Fm-3m Au(111) on Pnma BaSi2O5(100)
functional: r²SCAN+rVV10
remark: this method failed a lab check: work of separation
work of separation (WoS): 0.371 J m⁻²

film of Ru(0001) on layered boron nitride-type BN(0001)
functional: r²SCAN+rVV10
remark: this method failed its lab check
interfacial cleavage energy: 0.71 J m⁻²
work of adhesion (lesser of the work of separation and twice the metal surface energy): 0.71 J m⁻²
θc: 141 deg

I41/amd Sn(100) on Pm-3m CoGa(110)
functional: r²SCAN+rVV10
work of separation (WoS): 1.74 J m⁻²
shortest nearest-neighbour distance across the interface: 2.63 Å
contact potential difference (CPD): -0.882 eV

Pt(111) on CeO2(111) (fluorite structure)
functional: r²SCAN+rVV10
remark: this method failed a lab check: a work of adhesion's change between two substrates
interfacial cleavage energy: 1.42 J m⁻²
work of adhesion (lesser of the work of separation and twice the metal surface energy): 1.42 J m⁻²
θc: 109 deg